Calculated properties

With r2SCAN, we obtain for CeTh4O10 (R-3m) a nearest-neighbour Ce–O distance of 2.34 Å and a nearest-neighbour Th–O distance of 2.40 Å. Calculations on Cs2TiF5 (Pmmm) with r2SCAN+U yield a nearest-neighbour Ti–F distance of 1.95 Å and a nearest-neighbour Cs–F distance of 3.12 Å. With r2SCAN, we obtain for Ba4Pd2Zn (Cm) a nearest-neighbour Pd–Zn distance of 2.69 Å, a nearest-neighbour spacing d(Pd–Pd) of 3.09 Å, a nearest-neighbour Ba–Pd distance of 3.19 Å and a nearest-neighbour Ba–Zn distance of 3.26 Å. With r2SCAN+rVV10, we obtain for AgSnSe (P21/c) a nearest-neighbour Ag–Se distance of 2.66 Å and a nearest-neighbour Sn–Se distance of 2.70 Å. Calculations on Ca5Pd4Au (P4/mmm) with r2SCAN yield a nearest-neighbour Ca–Pd distance of 3.03 Å and a nearest-neighbour Ca–Au distance of 3.12 Å. Calculations on BaCaPd2As2 (P-3m1) with r2SCAN yield a nearest-neighbour Pd–As distance of 2.48 Å, a nearest-neighbour Ca–Pd distance of 3.18 Å and a nearest-neighbour Ba–As distance of 3.45 Å. With r2SCAN+U, we obtain for Sr2FeAsO6 (Fm-3m) a nearest-neighbour As–O distance of 1.84 Å, a nearest-neighbour Fe–O distance of 2.01 Å and a nearest-neighbour Sr–O distance of 2.72 Å. Calculations on ZrMoN (P4/nmm) with r2SCAN yield a nearest-neighbour Mo–N distance of 2.20 Å and a nearest-neighbour Zr–N distance of 2.28 Å. Calculations on Er2Te5O13 (P-1) with r2SCAN+rVV10 yield a nearest-neighbour Te–O distance of 1.86 Å and a nearest-neighbour Er–O distance of 2.17 Å. Calculations on Sc5PdCu4 (P4/mmm) with r2SCAN yield a nearest-neighbour Sc–Cu distance of 2.80 Å and a nearest-neighbour Sc–Pd distance of 2.84 Å. Calculations on Na2ZnPo2 (Ibam) with r2SCAN+rVV10 yield a nearest-neighbour Zn–Po distance of 2.77 Å and a nearest-neighbour Na–Po distance of 3.22 Å. Calculations on CsSr2TaO5 (Immm) with r2SCAN yield a nearest-neighbour Ta–O distance of 2.00 Å, a nearest-neighbour Sr–O distance of 2.49 Å and a nearest-neighbour Cs–O distance of 3.14 Å. With r2SCAN+U+rVV10, we obtain for CaCo2Mn4O12 (P1) a nearest-neighbour Mn–O distance of 1.87 Å, a nearest-neighbour Co–O distance of 1.89 Å and a nearest-neighbour Ca–O distance of 2.35 Å. Calculations on NbCoSi (Pnma) with r2SCAN yield a nearest-neighbour Co–Si distance of 2.27 Å and a nearest-neighbour Nb–Si distance of 2.62 Å. Calculations on CaBeF4 (I41/amd) with r2SCAN yield a nearest-neighbour Be–F distance of 1.56 Å and a nearest-neighbour Ca–F distance of 2.30 Å. Calculations on Ag2CrTe4 (Imma) with r2SCAN+rVV10 yield a nearest-neighbour Cr–Te distance of 2.70 Å and a nearest-neighbour Ag–Te distance of 2.72 Å. Calculations on CaVO2 (R-3m) with r2SCAN+U yield a nearest-neighbour V–O distance of 2.20 Å and a nearest-neighbour Ca–O distance of 2.33 Å. Calculations on C12H10ClIN2 (P-1) with r2SCAN+rVV10 yield a nearest-neighbour C–H distance of 1.08 Å, a nearest-neighbour C–N distance of 1.29 Å, a nearest-neighbour spacing d(C–C) of 1.38 Å, a nearest-neighbour C–Cl distance of 1.73 Å and a nearest-neighbour H–I distance of 2.90 Å. Calculations on Gd2NF3 (Ibam) with r2SCAN yield a nearest-neighbour Gd–F distance of 2.22 Å and a nearest-neighbour Gd–N distance of 2.25 Å. Calculations on CsRbMoO4 (P21/m) with r2SCAN yield a nearest-neighbour Mo–O distance of 1.76 Å, a nearest-neighbour Rb–O distance of 2.88 Å and a nearest-neighbour Cs–O distance of 3.18 Å. With r2SCAN, we obtain for Y6MnSn2 (P-62m) a nearest-neighbour Y–Mn distance of 2.98 Å and a nearest-neighbour Y–Sn distance of 3.18 Å. Calculations on TaCo2Ru (P4/mmm) with r2SCAN yield a nearest-neighbour Co–Ru distance of 2.64 Å and a nearest-neighbour Ta–Co distance of 2.64 Å. Calculations on TlAg2PdF8 (Cmmm) with r2SCAN yield a nearest-neighbour Pd–F distance of 1.95 Å, a nearest-neighbour Tl–F distance of 2.11 Å and a nearest-neighbour Ag–F distance of 2.35 Å. With r2SCAN+rVV10, we obtain for LuHI2 (P63/mmc) a nearest-neighbour Lu–H distance of 2.25 Å and a nearest-neighbour Lu–I distance of 3.06 Å. Calculations on Tl2NiAsF6 (P-1) with r2SCAN+U yield a nearest-neighbour Ni–F distance of 1.97 Å, a nearest-neighbour As–F distance of 2.03 Å and a nearest-neighbour Tl–F distance of 2.61 Å. Calculations on SrCuZn(PO4)2 (P-1) with r2SCAN+U yield a nearest-neighbour P–O distance of 1.51 Å, a nearest-neighbour Cu–O distance of 1.93 Å, a nearest-neighbour Zn–O distance of 1.96 Å and a nearest-neighbour Sr–O distance of 2.51 Å. Calculations on Mg2Zn (Pnma) with r2SCAN yield a nearest-neighbour Mg–Zn distance of 2.77 Å. Calculations on Fe2Ni (Immm) with r2SCAN yield a nearest-neighbour Fe–Ni distance of 2.47 Å. With r2SCAN, we obtain for ScHfRhCu (F-43m) a nearest-neighbour Hf–Rh distance of 2.80 Å, a nearest-neighbour Sc–Cu distance of 2.80 Å and a nearest-neighbour Sc–Rh distance of 2.80 Å. Calculations on CsTlRe2O8 (P-3m1) with r2SCAN+rVV10 yield a nearest-neighbour Re–O distance of 1.73 Å, a nearest-neighbour Tl–O distance of 2.78 Å and a nearest-neighbour Cs–O distance of 3.08 Å. With r2SCAN, we obtain for TiTa2Ir3 (Cmmm) a nearest-neighbour Ti–Ir distance of 2.67 Å and a nearest-neighbour Ta–Ir distance of 2.70 Å. With r2SCAN, we obtain for PrCd3P3 (P63/mmc) a nearest-neighbour Cd–P distance of 2.48 Å and a nearest-neighbour Pr–P distance of 2.99 Å.